Simulation summary

Crystal & Symmetry & Theory & Remark & Result \\
\hline
SnF3 (tin fluoride) & No. 225 & r2SCAN & - & unit cell volume 658.9 Å³; number of formula units Z 8; volume per atom 20.59 Å³ \\
WRuO4 (tungsten ruthenium oxide) & No. 65 & PBE & - & unit cell volume (12 atoms) 132.8 Å³ \\
Ag-Zn-In compound Ag8Zn4In & No. 12 & r2SCAN & - & unit cell volume (Z = 2) 432.6 Å³ \\
Na4ThMo4O16 (sodium thorium molybdenum oxide) & No. 88 & r2SCAN & - & unit cell volume (Z = 4) 1544 Å³ \\
Nb-Ru-Al compound NbRu2Al & No. 221 & PBEsol & - & unit cell volume (16 atoms) 229.9 Å³ \\
Chevrel-phase CoMo6Se8 & - & r2SCAN & - & unit cell volume (hexagonal axes, 45 atoms) 907.2 Å³ \\
BaZn2AlGe (barium zinc aluminum germanide) & No. 44 & PET-MAD-S 1.6 (machine-learned potential) & - & unit cell volume (10 atoms) 217.4 Å³; volume per atom 21.74 Å³ \\
Ti-W-Al compound TiWAl6 & No. 123 & r2SCAN & - & unit cell volume (Z = 1) 121.1 Å³ \\
zinc-blende BeS & F-43m & PET-OMAD-S (machine-learned potential) & - & unit cell volume (Z = 4) 113.3 Å³ \\
Au-Zn-In compound Au2ZnIn3 & No. 224 & r2SCAN & - & unit cell volume (Z = 2) 266.9 Å³ \\
SrCa3O4 (strontium calcium oxide) & No. 221 & rigid-ion Morse (force field) & - & unit cell volume 115.8 Å³; number of formula units Z 1 \\
SnBr2 (tin bromide) & No. 62 & r²SCAN+rVV10 & - & unit cell volume (12 atoms) 375.1 Å³; volume per atom 31.26 Å³ \\
CuInO2 (copper indium oxide) & No. 33 & r2SCAN & - & unit cell volume 227.4 Å³; number of atoms in the cell 16; volume per atom 14.21 Å³ \\
In3N (indium nitride) & No. 221 & r2SCAN & - & unit cell volume 106.0 Å³; number of atoms in the cell 4 \\
Ru-Rh-Al compound Ru2RhAl3 & No. 65 & LDA & - & unit cell volume (Z = 2) 155.2 Å³; volume per atom 12.93 Å³ \\
Ge3SeTe2 & No. 156 & rev-vdW-DF2 & - & unit cell volume (Z = 1) 155.8 Å³ \\
Y6IrTeSe & No. 190 & PBEsol & - & unit cell volume 447.0 Å³; number of atoms in the cell 18 \\
TaNb3AsP3 & Cm & HSE03 & - & unit cell volume 257.0 Å³; number of atoms in the cell 16 \\
Zr2Ni2GaSb (zirconium nickel gallium antimonide) & No. 122 & r2SCAN & - & unit cell volume 432.1 Å³; number of formula units Z 4 \\
ScPd6Pb2 & P-62m & r²SCAN-L & - & unit cell volume (9 atoms) 162.6 Å³ \\
Rb2AsBr5 & No. 107 & LDA & - & unit cell volume 532.3 Å³; number of formula units Z 2 \\
Ca-Cu compound CaCu & No. 166 & r2SCAN & - & unit cell volume (hexagonal axes, Z = 6) 318.3 Å³ \\
Ba2SnMnO6 (barium tin manganese oxide) & No. 123 & SevenNet-l3i5 (machine-learned potential) & not the ground state & unit cell volume (10 atoms) 137.9 Å³ \\
CaSe2 (calcium selenide) & No. 140 & PET-MAD-S 1.6 (machine-learned potential) & - & unit cell volume (Z = 4) 294.4 Å³; volume per atom 24.53 Å³ \\